| crystal | space group | system | method | remark | result |
|---|---|---|---|---|---|
| Sc2MgHfAs4 | P2/m | - | r2SCAN meta-GGA | - | volume-normalised absorption cross-section of a small spherical particle in water over 400–700 nm 12 μm²/μm³; volume-normalised absorption cross-section of a small spherical particle in water over 700–1350 nm 3.2 μm²/μm³ |
| trigonal HgMgS2 | P3m1 | - | evGW@r2SCAN | - | calculated E_gap 1.98 eV |
| SmRh(100)/CaO(100) | - | - | r2SCAN+rVV10 | - | shortest film–substrate distance 2.15 angstrom; interface dipole Δ 2.41 eV |
| triclinic Ti2S3O12 | P-1 | - | r2SCAN+U | - | root mean square displacement (RMSD) of O along the crystallographic a axis at 298 K 0.121 angstrom; RMS atomic displacement (O, b axis, 298 K) 0.123 angstrom; root-mean-square displacement of oxygen along the c axis at 298 K 0.127 angstrom |
| Nb5N6 | P63/mcm | (10-10) surface, ending in half a plane of NbN2 over Nb2N2 | r2SCAN meta-GGA | - | mean of the two principal surface stresses (tension positive) -0.4 N/m |
| orthorhombic GaMgYS4 | Imma | at 600 K | r2SCAN meta-GGA | - | median phonon MFP for thermal transport 35 nm; v_median of heat-carrying phonons 3.0 km/s; median lifetime of heat-carrying phonons 11 ps |
| ErNiAl4 | Cmcm | - | r2SCAN meta-GGA | - | stiffness matrix element C44 58.4 GPa; stiffness matrix element C55 91.1 GPa; stiffness matrix element C66 74.5 GPa |
| monoclinic PaIn2NaSe4 | P2/m | - | r2SCAN+rVV10 | - | In 5s electron count per atom (filled states) 1.8; centre of gravity of the occupied In 5s states with respect to the top of the valence band -3.43 eV; In 5p electron count per atom (filled states) 1.0; Pa 6d electron count per atom (filled states) 2.8; Pa 5f electron count per atom (filled states) 1.6; centre of gravity of the occupied Pa 5f states with respect to the top of the valence band -1.82 eV |
| hexagonal Al5Si | P-62m | - | r2SCAN meta-GGA | - | Al–Al nearest-neighbor distance 2.76 angstrom; distance between the nearest aluminum and silicon atoms 2.79 angstrom |
| orthorhombic Ni2PdPtFe4 | Cmmm | - | HSE06 hybrid DFT | doubtful: it includes the strain energy of another functional's geometry | formation enthalpy -0.28 eV/atom |
| rhombohedral AlZnFe7Zr3 | R3m | - | r2SCAN meta-GGA | - | formation enthalpy -0.18 eV/atom |
| monoclinic LiSr2AlC4N8(11-1) surface | C2/c | 2 Sr termination above N | r2SCAN meta-GGA | - | occupied surface-state energy referenced to the valence band top 0.24 eV; surface LUMO depth below the bulk conduction band minimum 0.10 eV; mean of the two principal surface stresses (tension positive) -0.9 N/m |